crystal, symmetry, case, functional, relative weight of four-phonon processes in the scattering of heat-conducting phonons at 300 K (r2SCAN Boltzmann transport) [%], "κ-weighted median phonon MFP (r2SCAN, BTE, 300 K) [nm]"
Sm3O3(PO4), C2/m, temperature: 300, r²SCAN, 11.0, 40.1
GaCu3Te4, #121, "temperature: 300, grain: 20", r²SCAN+rVV10, 20.2, 160.8